Computed values

Cs2NiAuO4 in Fdd2
functional: HSE06
largest unsigned sphere-projected magnetic moment among nickel sites: 0.79 μ_B
largest unsigned sphere-projected magnetic moment among oxygen sites: 0.11 μ_B

LuNi2CuZn2 in Cmmm
functional: r2SCAN
ΔEf: -0.35 eV atom⁻¹

beta-lithium orthotantalate in C2/c
functional: r2SCAN
u_rms(Li) along a at 298 K: 0.121 Å
root-mean-square displacement of lithium atoms along b at 298 K: 0.121 Å
rms thermal displacement of Li atoms parallel to c at 298 K: 0.118 Å
u_rms(Ta) along a at 298 K: 0.062 Å
root-mean-square displacement of tantalum atoms along b at 298 K: 0.063 Å
rms thermal displacement of Ta atoms parallel to c at 298 K: 0.060 Å

KTlO2 in R-3m, Tl on K's site
functional: HSE06
remark: further charges may be stable
charge-state transition level (0/2+) referenced to the VBM: 1.55 eV
charge-state transition level (0/2+) under the CBM: 0.52 eV

Zn3TeS2 in Cc, Ni on Zn's site, site 4a at 0.04 0.4 0.03
functional: r2SCAN with HSE06 band edges
emission bandwidth at 300 K for hole capture by a center of charge -1: 0.25 eV

InxAl1−xN (x = 0.125)–AlxGa1−xN (x = 0.3125) heterointerface (substrate: AlN(0001))
functional: HSE06 + spin-orbit coupling
remark: this method failed a lab check: barrier for holes
Ev(In0.125Al0.875N) - Ev(Al0.3125Ga0.6875N): -0.281 eV

orthorhombic Sr2CoPdO5 in Cmc21
functional: r2SCAN+U
EFG Vzz (Co): -3.63 ×10²¹ V/m²
ηQ(Co): 0.96
size of the Co NMR quadrupolar coupling CQ: 36.9 MHz
highest-frequency Co NQR line: 7.13 MHz

orthorhombic Ti2CuZn3 in Fmmm
functional: r2SCAN
volume: 14.5 Å^3/atom

As2Te in P-3m1
functional: r2SCAN+rVV10
optical absorption per unit volume of a small spherical particle in water between 400 and 700 nm: 6.5 μm²/μm³
optical absorption per unit volume of a small spherical particle in water between 700 and 1350 nm: 1.9 μm²/μm³

Ga3AsS3 in Pmn21
functional: Boltzmann equation in r2SCAN+rVV10
relative coherence contribution to the lattice thermal conductivity at 300 K (BTE, r2SCAN): 0.99 %
lattice thermal conductivity anisotropy ratio κ_max/κ_min at 300 K (BTE, r2SCAN): 3.84
r2SCAN BTE phonon thermal conductivity κph in the direction of poorest heat conduction at 300 K: 4.76 W m⁻¹ K⁻¹
mean relative phonon linewidth at 300 K (BTE, r2SCAN): 0.95 %
mean phonon thermal conductivity κph at 300 K calculated using r2SCAN with van der Waals corrections: 10.7 W m⁻¹ K⁻¹

tetragonal Lu3FeCo2C3 in P42/mmc
functional: r2SCAN
G: 73 GPa
Young's modulus: 187 GPa

rhombohedral Ba(NH3)2Br2 in R-3m
functional: r2SCAN+rVV10
monolayer electron affinity: 0.89 eV
monolayer thickness between outermost atomic centers: 6.50 Å
strain ε of the layer when freed from the bulk: -2.7 %
interlayer distance in the bulk crystal: 5.98 Å
shortest interlayer contact: 2.34 Å